crystal  symmetry  system  method  remark  result
La3AgSnS7  P63  holes  HSE06 + SOC  -  S (300 K, doping 1e+18 cm⁻³) 547 uV/K; S (300 K, doping 1e+19 cm⁻³) 352 uV/K; S (300 K, doping 1e+20 cm⁻³) 181 uV/K; S (300 K, doping 1e+21 cm⁻³) 59 uV/K
monoclinic Ga2Ca2GeO7  P21  electrons as charge carriers  r2SCAN + SOC  -  S (300 K, doping 1e+18 cm⁻³) -377 uV/K; S (300 K, doping 1e+19 cm⁻³) -189 uV/K; S (300 K, doping 1e+20 cm⁻³) -57 uV/K
tetragonal CaSrSb  I4/mmm  hole carriers  HSE06 + SOC  -  S (300 K, doping 1e+18 cm⁻³) 660 uV/K; S (300 K, doping 1e+19 cm⁻³) 462 uV/K; S (300 K, doping 1e+20 cm⁻³) 266 uV/K; S (300 K, doping 1e+21 cm⁻³) 79 uV/K
orthorhombic LiCs2PO4  Cmc21  electrons as charge carriers  r2SCAN + SOC  -  S (300 K, doping 1e+18 cm⁻³) -390 uV/K; S (300 K, doping 1e+19 cm⁻³) -200 uV/K; S (300 K, doping 1e+20 cm⁻³) -62 uV/K
trigonal ordered MgTe0.5Se0.5  P3m1  hole carriers  r2SCAN + SOC  -  S (300 K, doping 1e+18 cm⁻³) 498 uV/K; S (300 K, doping 1e+19 cm⁻³) 303 uV/K; S (300 K, doping 1e+20 cm⁻³) 123 uV/K; S (300 K, doping 1e+21 cm⁻³) 25 uV/K
triclinic AgCaP3O9  P-1  hole carriers  r2SCAN + SOC  The holes are so heavy that they may hop rather than move in bands, which the calculation assumes  S (300 K, doping 1e+18 cm⁻³) 713 uV/K; S (300 K, doping 1e+19 cm⁻³) 515 uV/K; S (300 K, doping 1e+20 cm⁻³) 317 uV/K; S (300 K, doping 1e+21 cm⁻³) 118 uV/K
hexagonal lanthanum bromide  -  hole carriers  HSE06 + SOC  -  S (300 K, doping 1e+18 cm⁻³) 592 uV/K; S (300 K, doping 1e+19 cm⁻³) 397 uV/K; S (300 K, doping 1e+20 cm⁻³) 217 uV/K; S (300 K, doping 1e+21 cm⁻³) 78 uV/K
tetragonal CrZnMg2N4  I-42m  electrons as charge carriers  HSE06 + SOC  -  S (300 K, doping 1e+18 cm⁻³) -502 uV/K; S (300 K, doping 1e+19 cm⁻³) -306 uV/K; S (300 K, doping 1e+20 cm⁻³) -133 uV/K; S (300 K, doping 1e+21 cm⁻³) -42 uV/K
cubic GaSc3C  Pm-3m  electrons as charge carriers  HSE06 + SOC  -  S (300 K, doping 1e+18 cm⁻³) -32 uV/K; S (300 K, doping 1e+19 cm⁻³) -33 uV/K; S (300 K, doping 1e+20 cm⁻³) -39 uV/K; S (300 K, doping 1e+21 cm⁻³) -35 uV/K
monoclinic Sn2Te5  C2/m  electrons as charge carriers  HSE06 + SOC  -  S (300 K, doping 1e+18 cm⁻³) -289 uV/K; S (300 K, doping 1e+19 cm⁻³) -124 uV/K; S (300 K, doping 1e+20 cm⁻³) -76 uV/K; S (300 K, doping 1e+21 cm⁻³) -53 uV/K
rhombohedral Cs3B12H12Br  R-3m  electrons as charge carriers  HSE06 + SOC  -  S (300 K, doping 1e+18 cm⁻³) -379 uV/K; S (300 K, doping 1e+19 cm⁻³) -191 uV/K; S (300 K, doping 1e+20 cm⁻³) -57 uV/K
trigonal WZrSrO6  P-31c  electrons as charge carriers  r2SCAN + SOC  The electrons are so heavy that they may hop rather than move in bands, which the calculation assumes  S (300 K, doping 1e+18 cm⁻³) -689 uV/K; S (300 K, doping 1e+19 cm⁻³) -492 uV/K; S (300 K, doping 1e+20 cm⁻³) -300 uV/K; S (300 K, doping 1e+21 cm⁻³) -134 uV/K
monoclinic magnesium dimolybdate (MgMo2O7)  P21  hole carriers  HSE06 + SOC  The holes are so heavy that they may hop rather than move in bands, which the calculation assumes  S (300 K, doping 1e+18 cm⁻³) 824 uV/K; S (300 K, doping 1e+19 cm⁻³) 625 uV/K; S (300 K, doping 1e+20 cm⁻³) 426 uV/K; S (300 K, doping 1e+21 cm⁻³) 224 uV/K
KSb2(PO4)(SO4)2  P-1  holes  HSE06 + SOC  -  S (300 K, doping 1e+18 cm⁻³) 713 uV/K; S (300 K, doping 1e+19 cm⁻³) 514 uV/K; S (300 K, doping 1e+20 cm⁻³) 316 uV/K; S (300 K, doping 1e+21 cm⁻³) 117 uV/K
monoclinic AgInSe2O8  C2/m  hole carriers  r2SCAN + SOC  The undoped crystal's own electrons and holes change the coefficient by 10 μV/K or more up to 10¹⁸ per cm³ at 900 K, and the second set's often at heavier doping and lower temperature too. Those values hang on the gap, and on giving electrons and holes the same relaxation time. r2SCAN usually makes a gap too narrow. HSE06 gives these bands a gap of 2.76 eV; The holes are so heavy that they may hop rather than move in bands, which the calculation assumes  S (300 K, doping 1e+18 cm⁻³) 760 uV/K; S (300 K, doping 1e+19 cm⁻³) 562 uV/K; S (300 K, doping 1e+20 cm⁻³) 363 uV/K; S (300 K, doping 1e+21 cm⁻³) 162 uV/K
triclinic MoNb2O8  P1  electrons as charge carriers  HSE06 + SOC  -  S (300 K, doping 1e+18 cm⁻³) -521 uV/K; S (300 K, doping 1e+19 cm⁻³) -325 uV/K; S (300 K, doping 1e+20 cm⁻³) -148 uV/K; S (300 K, doping 1e+21 cm⁻³) -51 uV/K
AgIn3Se5  P1  holes  HSE06 + SOC  -  S (300 K, doping 1e+18 cm⁻³) 443 uV/K; S (300 K, doping 1e+19 cm⁻³) 257 uV/K; S (300 K, doping 1e+20 cm⁻³) 128 uV/K; S (300 K, doping 1e+21 cm⁻³) 52 uV/K
Ba2SrHf2O7  I4/mmm  electrons  HSE06 + SOC  -  S (300 K, doping 1e+18 cm⁻³) -566 uV/K; S (300 K, doping 1e+19 cm⁻³) -372 uV/K; S (300 K, doping 1e+20 cm⁻³) -201 uV/K; S (300 K, doping 1e+21 cm⁻³) -47 uV/K
wurtzite aluminum antimonide  -  electrons as charge carriers  r2SCAN + SOC  -  S (300 K, doping 1e+18 cm⁻³) -614 uV/K; S (300 K, doping 1e+19 cm⁻³) -416 uV/K; S (300 K, doping 1e+20 cm⁻³) -223 uV/K; S (300 K, doping 1e+21 cm⁻³) -63 uV/K
orthorhombic PtHfGe  Pnma  electrons as charge carriers  HSE06 + SOC  -  S (300 K, doping 1e+18 cm⁻³) -12 uV/K; S (300 K, doping 1e+19 cm⁻³) -14 uV/K; S (300 K, doping 1e+20 cm⁻³) -30 uV/K; S (300 K, doping 1e+21 cm⁻³) -19 uV/K
orthorhombic TaLaCa2N4  Pmn21  hole carriers  r2SCAN + SOC  -  S (300 K, doping 1e+18 cm⁻³) 640 uV/K; S (300 K, doping 1e+19 cm⁻³) 442 uV/K; S (300 K, doping 1e+20 cm⁻³) 246 uV/K; S (300 K, doping 1e+21 cm⁻³) 82 uV/K
Cu2B2SeS3  C2  electrons  r2SCAN + SOC  -  S (300 K, doping 1e+18 cm⁻³) -398 uV/K; S (300 K, doping 1e+19 cm⁻³) -210 uV/K; S (300 K, doping 1e+20 cm⁻³) -91 uV/K; S (300 K, doping 1e+21 cm⁻³) -37 uV/K
orthorhombic mercury(II) oxide  -  hole carriers  HSE06 + SOC  -  S (300 K, doping 1e+18 cm⁻³) 653 uV/K; S (300 K, doping 1e+19 cm⁻³) 455 uV/K; S (300 K, doping 1e+20 cm⁻³) 263 uV/K; S (300 K, doping 1e+21 cm⁻³) 109 uV/K
tetragonal BiNd2N  P4/nmm  hole carriers  r2SCAN + SOC  The undoped crystal's own electrons and holes change the coefficient by 10 μV/K or more up to 10²⁰ per cm³ at 300 K, up to 10²¹ at 600 K and up to 10²¹ at 900 K, and the second set's often at heavier doping and lower temperature too. Those values, of which some even have their sign reversed, hang on the overlap, and on giving electrons and holes the same relaxation time. r2SCAN can close a real gap. In the DFT code and without spin-orbit coupling, HSE06 gives these bands no gap  S (300 K, doping 1e+18 cm⁻³) 10 uV/K; S (300 K, doping 1e+19 cm⁻³) 10 uV/K; S (300 K, doping 1e+20 cm⁻³) 12 uV/K; S (300 K, doping 1e+21 cm⁻³) 25 uV/K